Simulation summary

Calculations on the Ba-La-Pd compound BaLaPd4 (space group F-43m) with r2SCAN yield a CIELAB lightness of 77, an a* of -4, a colour coordinate b* of 4 and a CIELAB chroma C* of 6.